CuHfSc4 [No. 123] was studied in DFT-r2SCAN, where its unit cell volume (6 atoms) equals 131.8 Å³.
CoFe2Rh9 [No. 123] was studied in DFT-r2SCAN, where its unit cell volume (Z = 1) equals 160.9 Å³.
Within PET-OMat-S (machine-learned potential), Ti4CoZn3 [P4/mmm] is found to have a unit cell volume (8 atoms) of 119.7 Å³.
Within DFT-PBEsol, AlGaLaSb3 [No. 156] is found to have a unit cell volume (Z = 1) of 202.4 Å³.
Ho3Pd7Si4 [No. 12] was studied in DFT-r2SCAN, where its unit cell volume equals 470.4 Å³ and its number of formula units Z equals 2.
Al4CoPt3 [No. 229] was studied in PET-OMat-S (machine-learned potential), where its unit cell volume (16 atoms) equals 225.7 Å³.
Within DFT-PBEsol, La2MoN4Ti [No. 187] is found to have a unit cell volume of 100.4 Å³, a number of formula units Z of 1 and a volume per atom of 12.55 Å³.
Within DFT-r2SCAN, CdHg3SSe2Te [No. 8] is found to have a unit cell volume (16 atoms) of 478.4 Å³ and a volume per atom of 29.90 Å³.
Within GFN1-xTB (tight binding), CGe3 [No. 11] is found to have a unit cell volume (Z = 2) of 148.5 Å³ and a volume per atom of 18.56 Å³.
Within DFT-PBEsol, alpha-SrSiO3 [C2/c] is found to have a unit cell volume (Z = 12) of 886.8 Å³ and a volume per atom of 14.78 Å³.
Within r2SCAN+rVV10, Au2GaInTe4 [No. 82] is found to have a unit cell volume of 498.4 Å³ and a number of formula units Z of 2.
CdHfO3 (cadmium hafnate) [No. 148] was studied in DFT-HSE06, where its unit cell volume (hexagonal axes) equals 395.7 Å³, its number of atoms in the cell equals 30 and its volume per atom equals 13.19 Å³.
Within AM05, Ca2Ni3 [P-3m1] is found to have a unit cell volume (5 atoms) of 108.8 Å³.
Within rVV10, CH3SiNO [Pnma] is found to have a unit cell volume (Z = 4) of 341.0 Å³ and a volume per atom of 12.18 Å³.
BiIO3Te [No. 14] was studied in r2SCAN+rVV10, where its unit cell volume (Z = 4) equals 499.0 Å³.
Hf (hafnium) [No. 189] was studied in DFT-r2SCAN, where its unit cell volume equals 899.6 Å³ and its number of atoms in the cell equals 40.
Within MACE-MPA-0 (machine-learned potential), BrNa2O6Sc [No. 148] is found to have a unit cell volume (hexagonal axes, 30 atoms) of 348.2 Å³ and a volume per atom of 11.61 Å³.
Within DFT-r2SCAN, LaY2W2N7 [Cmc21] is found to have a unit cell volume (48 atoms) of 639.4 Å³ and a volume per atom of 13.32 Å³.
PtSn [No. 221] was studied in DFT (LDA), where its unit cell volume equals 35.81 Å³ and its number of formula units Z equals 1.
Hg2PO3F (mercury(I) monofluorophosphate) [No. 72] was studied in r2SCAN+rVV10, where its unit cell volume (Z = 8) equals 967.7 Å³.
Hf7O16Pb2 [No. 148] was studied in PET-MAD-S 1.6 (machine-learned potential), where its unit cell volume (hexagonal axes, Z = 3) equals 949.9 Å³.
MgO3Zn2 [No. 8] was studied in DFT-PBE, where its unit cell volume equals 295.7 Å³ and its number of atoms in the cell equals 24.
AgCu2Sn [Pmmn] was studied in DFT-PBEsol, where its unit cell volume equals 122.5 Å³ and its number of formula units Z equals 2.
Within r2SCAN+rVV10, Cr3NiZr2 [No. 63] is found to have a unit cell volume of 377.8 Å³, a number of atoms in the cell of 24 and a volume per atom of 15.74 Å³.